Calculated properties

Sc2GaSb (space group Cmcm) / r2SCAN / d_NN(Ga–Ga) 2.61 Å / shortest Sc–Sb bond length 2.84 Å
CsCrPuO6 (space group Imma) / r2SCAN / shortest Cr–O bond length 1.79 Å / shortest Pu–O bond length 1.95 Å / shortest Cs–O bond length 3.15 Å
low-temperature argyrodite Li6PS5I / r2SCAN / shortest P–S bond length 2.05 Å / shortest Li–S bond length 2.34 Å / shortest Li–I bond length 2.94 Å
KLiRuBr6 (space group P312) / r2SCAN+rVV10 / shortest Ru–Br bond length 2.49 Å / shortest Li–Br bond length 2.66 Å / shortest K–Br bond length 3.21 Å
Tl2PmDyS4 (space group P2/m) / r2SCAN+rVV10 / shortest Dy–S bond length 2.75 Å / shortest Pm–S bond length 2.81 Å / shortest Tl–S bond length 3.19 Å
GaSnON (space group Pca2_1) / r2SCAN+rVV10 / shortest Ga–O bond length 1.89 Å / shortest Ga–N bond length 1.93 Å / shortest Sn–O bond length 2.12 Å
Pd7GaAs2 (space group I4/mmm) / r2SCAN / shortest Pd–As bond length 2.49 Å / shortest Pd–Ga bond length 2.76 Å / d_NN(Pd–Pd) 2.76 Å
Y2Te2Se (space group Ibam) / r2SCAN+rVV10 / shortest Y–Se bond length 2.82 Å / shortest Y–Te bond length 3.03 Å